Computed values

[r2SCAN] In3AlAs3Sb (Pm): density = 5.211 g/cm³, mean distance to the nearest neighbour = 2.586 Å, lattice constant a = 7.481 Å, lattice constant b = 4.318 Å, lattice constant c = 7.509 Å, β of the conventional cell = 109.4 °
[r2SCAN] Na2Rh2GeSe6 (C2/m): energy above hull = 7 meV/atom, cohesive energy = 3.66 eV/atom, density = 5.37 g/cm³
[r2SCAN] TaNbGe2As2 (P4mm): field gradient Vzz (Ta) = -18.2 ×10²¹ V/m², field gradient's asymmetry (Ta) = 0.00, quadrupole coupling size (Ta) = 1394 MHz, highest NQR line (Ta) = 299 MHz, field gradient Vzz (Nb) = -6.78 ×10²¹ V/m², field gradient's asymmetry (Nb) = 0.00
[HSE06] K2MgH4Cr2O10 (P-1), W_Cr, 1 out of 6: lattice constant a = 5.724 Å, lattice constant b = 6.485 Å, lattice constant c = 7.667 Å, mean distance from the doped site to its 4 nearest neighbours = 1.771 Å, change in volume per atom = 1.463 %
[PBEsol] YSc2InN4 (Pmmm) (remark: doubtful): mean lattice thermal conductivity at 300 K = 6.019 W/(m K), mean lattice thermal conductivity at 300 K with a single isotope of each element = 6.021 W/(m K)
[r2SCAN] LaNiZn2 (Cmcm): mean Bader basin volume (La) = 22.2 Å³, mean Bader basin volume (Ni) = 16.0 Å³, mean Bader basin volume (Zn) = 17.7 Å³
[r2SCAN+SOC] SnSe3 (P21/m) (remark: The undoped crystal's own electrons and holes change the coefficient by 10 μV/K or more up to 10²⁰ per cm³ at 300 K, up to 10²⁰ at 600 K and up to 10²¹ at 900 K, and the second set's often at heavier doping and lower temperature too. Those values hang on the overlap, and on giving electrons and holes the same relaxation time. r2SCAN can close a real gap. HSE06 gives these bands no gap): undoped conductivity over relaxation time (300 K) = 41 ×10¹⁸ per Ω m s, undoped conductivity over relaxation time (600 K) = 45 ×10¹⁸ per Ω m s, undoped conductivity over relaxation time (900 K) = 52 ×10¹⁸ per Ω m s
[r2SCAN] beta-AlH3: electron density of states mass = 2.0 m_e, effective density of conduction states at 300 K = 7.3e+19 per cm³, distance to the next conduction band = 0.00 eV, hole mass = 0.80 m_e, hole density of states mass = 1.4 m_e, effective density of valence states at 300 K = 4.1e+19 per cm³
[r2SCAN] Pr2Re3Si5 (P4/mnc) (remark: metallic, and in good metals electrons carry most of the heat): bulk over shear modulus = 1.85, longitudinal sound speed = 5.47 km/s, transverse sound speed = 3.07 km/s, mean sound speed = 3.41 km/s, Debye temperature = 391 K, minimum lattice thermal conductivity = 0.96 W/(m K)
[r2SCAN] Ti4Ru7Ge6 (Im-3m): absorption of a small sphere in water (400 to 700 nm) = 9.7 μm²/μm³, absorption of a small sphere in water (700 to 1350 nm) = 2.4 μm²/μm³
[r2SCAN with HSE06 band edges] Sr2GaTaO6 (I4/m), Si_Ga (remark: further charges may be stable): emission width at 300 K (hole capture at charge 0) = 0.69 eV
[r2SCAN] ScZr3N5 (Cm): formation energy = -1.9 eV/atom
[r2SCAN] K2Sc6Se6S3 (P-31m), (2-1-12) face: surface energy = 0.4 J/m2
[r2SCAN] Y3MgN (R-3c): colour CIELAB (L*) = 72, colour CIELAB (a*) = 1, colour CIELAB (b*) = -3, colour CIELAB (C*) = 3
[r2SCAN] Ti6CoRh5 (Cmmm): mean Bader basin volume (Ti) = 9.7 Å³, mean Bader basin volume (Co) = 15.6 Å³, mean Bader basin volume (Rh) = 20.2 Å³
[r2SCAN] ScZn2Al (Cmcm): resistivity times mean free path along worst axis = 16.3 ×10⁻¹⁶ Ω m²
[r2SCAN] HfCrGe (P-62m): elastic constant (C11) = 267 GPa, elastic constant (C12) = 69.8 GPa, elastic constant (C13) = 91.2 GPa, elastic constant (C33) = 191 GPa, elastic constant (C44) = 115 GPa
[r2SCAN+rVV10] C18H12N2O4Zn (P-1): electrons per atom (filled shells, C 2p) = 2.7, band centre from the valence band top (filled shells, C 2p) = -4.87 eV, electrons per atom (filled shells, O 2p) = 4.8, band centre from the valence band top (filled shells, O 2p) = -2.86 eV
[HSE06] Sc3In2Al (P4/mmm): lowest optical phonon at the zone centre (negative if imaginary) = 73.71 cm⁻¹
[r2SCAN+rVV10 with HSE06 band edges] MgCd7Te8 (F-43m), V_Mg (remark: further charges may be stable): unpaired electrons (charge 0) = 0.00, unpaired electrons (charge -1) = 1, unpaired electrons (charge -2) = 0.00
[r2SCAN] V5W5Si6 (Cm): volume = 14 Å³/atom
[r2SCAN] Ca3ScAlSiS8 (P21/c): volume = 23 Å³/atom
[r2SCAN] Th2CoNi (P21/m): reflectance (450 nm) = 58 %, reflectance (550 nm) = 61 %, reflectance (633 nm) = 61 %, reflectance (650 nm) = 62 %
[r2SCAN] AlHf4S8 (F-43m): states at the Fermi level per eV per atom of its element (Al 3p) = 0.018, states at the Fermi level per eV per atom of its element (Hf 5d) = 0.82, states at the Fermi level per eV per atom of its element (S 3p) = 0.077
[r2SCAN] In6MoO12 (R-3): strongest infrared line = 288 cm-1, strongest infrared line's intensity = 4952 km/mol, total infrared intensity = 21068 km/mol, highest polar longitudinal frequency = 695 cm-1
[r2SCAN+rVV10] C14H11F2N3S (P-1): energy above hull = 334 meV/atom, cohesive energy = 5.02 eV/atom, density = 1.58 g/cm³
[r2SCAN+rVV10 with HSE06 band edges] InGa2Sb3 (Cc), Sb_Ga, 4a (0.0, 0.42, -0.0): zero phonon line (hole capture at charge +1) = 0.35 eV, relaxation energy (hole capture at charge +1) = 0.10 eV, mean phonon energy (hole capture at charge +1) = 16 meV, lower bound on the Huang Rhys factor (hole capture at charge +1) = 6.1, classical barrier to nonradiative capture (hole capture at charge +1) = 0.16 eV, emission peak if radiative (hole capture at charge +1) = 0.25 eV
[r2SCAN] Cs2KCuF6 (Fm-3m), S_F, 1 out of 24: mean distance from the doped site to its nearest neighbour = 2.209 Å, change in volume per atom = 3.933 %
[r2SCAN] K3RuNb2O6(BO3)2 (Ima2): largest atomic moment = 1.40 μB, magnetisation = 0.00 T, lead of parallel spins over the best other order = -70 meV per magnetic atom
[r2SCAN] Ta4CoSi (P4/mcc): colour CIELAB (L*) = 78, colour CIELAB (a*) = 0.00, colour CIELAB (b*) = -1, colour CIELAB (C*) = 1
[HSE06] Sr3Y(BO3)3 (R-3): magnetic moment = 0.0 μB/atom
[r2SCAN+rVV10] interface between Au(001) and LaB6(111): work of separation = 1.88 J/m², work of adhesion (at most twice the metal's surface energy) = 1.88 J/m², contact angle = 69 degrees, spacing = 1.81 Å